Simulation summary

| Crystal | Space group | Functional | Remark | Result |
|---|---|---|---|---|
| Ag2MgSiS4 | I-42m | r²SCAN | - | mass density 3.80 g/cm³; energy above the convex hull of competing phases 29 meV atom⁻¹; E$_{coh}$ per atom 3.75 eV atom⁻¹ |
| monoclinic Mg$_3$SeS$_2$ | #9 | r2SCAN+rVV10 | - | mass density 2.53 g/cm³; energy above the convex hull of competing phases 50 meV atom⁻¹; E$_{coh}$ per atom 3.96 eV atom⁻¹ |
| tetragonal InGa$_2$Rh | #119 | r²SCAN | - | mass density 8.997 g/cm³; mean NN distance 2.856 Å; unit-cell edge length a 4.042 Å; unit-cell edge length c 8.072 Å; mean distance d$_{avg}$ of the 12 nearest atoms from the Ga site 2.856 Å |
| Si$_{0.48}$Al$_{0.29}$La$_{0.23}$O$_{1.74}$ glass | - | r2SCAN+rVV10 | a learned potential made the glass | ρ 3.560 g/cm³; elastic modulus (E) 72.372 GPa; average cation coordination number 4.796; bond length averaged over all bonds 1.986 Å; formation energy per atom -3.235 eV atom⁻¹ |